DFT results

PET-MAD-S 1.6 (machine-learned potential) gives trigonal Pt3Pd2Zn4 in No. 164 a lowest Γ-point phonon frequency excluding acoustic modes (imaginary reported as negative) of 65.17 cm-1.